Simulation summary

1. UCrS4 in P2/m: r2SCAN+rVV10 normalized first moment of the occupied S 3p projected density of states about the VBM -2.48 eV
2. Ba2LaInTe4 in P2/m: r2SCAN+rVV10 normalized first moment of the occupied In 5s projected density of states about the VBM -3.29 eV, 5p orbital population per In atom (occupied states) 1.2, 5s orbital population per Te atom (occupied states) 1.8, normalized first moment of the occupied Te 5s projected density of states about the VBM -10.86 eV, 5p orbital population per Te atom (occupied states) 4.9, normalized first moment of the occupied Te 5p projected density of states about the VBM -2.49 eV